Simulation summary

NaInNpBr6 (P-31c) was studied in r2SCAN+U, where its electrons per atom (filled shells, In 5s) equals 1.9, its band centre from the valence band top (filled shells, In 5s) equals -2.23 eV, its electrons per atom (filled shells, In 5p) equals 0.8, its electrons per atom (filled shells, Np 6d) equals 2.2, its electrons per atom (filled shells, Np 5f) equals 3.8 and its band centre from the valence band top (filled shells, Np 5f) equals -1.91 eV.

Holes in LaPdSb (P63/mmc) was studied in r2SCAN with spin–orbit coupling (remark: The undoped crystal's own electrons and holes change the coefficient by 10 μV/K or more up to 10²⁰ per cm³ at 300 K, up to 10²⁰ at 600 K and up to 10²⁰ at 900 K, and the second set's often at heavier doping and lower temperature too. Those values, of which some even have their sign reversed, hang on the overlap, and on giving electrons and holes the same relaxation time), where its Seebeck coefficient at 300 K (doping 1e+18 per cm³) equals -16 μV/K and its Seebeck coefficient at 300 K (doping 1e+19 per cm³) equals -14 μV/K.

Within HSE06, holes in DyAsS (Pnma) is found to have a Seebeck coefficient at 300 K (doping 1e+18 per cm³) of -48 μV/K and a Seebeck coefficient at 300 K (doping 1e+19 per cm³) of 95 μV/K.

Within r2SCAN+U shifted to the HSE06 gap, SrMn4O8 (C2/m) is found to have a theoretical onset above band gap of 0.62 eV, an onset of direct absorption at 10 per μm of 4.44 eV, a direct absorption at 589 nm of 0.00 per μm and an efficiency of an ideal solar cell 0.5 μm thick by direct absorption of 2.3 %.

Cs6Te2S (I4/mmm) was studied in HSE06, where its theoretical least direct gap equals 2.77 eV.

La2NiMnO6 (C2/m) was studied in r2SCAN+U, where its energy above hull equals 0.0 meV/atom and its density equals 6.95 g/cm³.

The 119Sn Mössbauer spectrum of Sr2PtAg3Sn4 (P-4m2) was studied in r2SCAN, where its mean isomer shift against CaSnO3 or SnO2 equals 2.00 mm/s.

Cr2FeAl (Pmmm) (-1.2% biaxial strain in the (001) plane) was studied in PET-OMat-S (machine-learned potential), where its volume equals 11.8 Å³/atom.